Simulation summary

Task: estimate the r²SCAN result for SrRhZn₂Ga (space group P4/mmm, #123).
Answer: energy above the hull (EAH) 81 meV per atom, cohesion energy 3.04 eV per atom, electronic DOS g(EF) 0.36 per eV per atom, bare Sommerfeld coefficient 4.30 mJ/(mol K²) and D_calc 5.92 g/cm^3

Q: What does r²SCAN give for Zr₂AgAl₃ (space group R3̄m, #166)?
A: The energy above the hull (EAH) is 7 meV per atom, the cohesion energy is 4.67 eV per atom, the electronic DOS g(EF) is 0.50 per eV per atom, the bare Sommerfeld coefficient is 7.08 mJ/(mol K²) and the D_calc is 5.74 g/cm^3.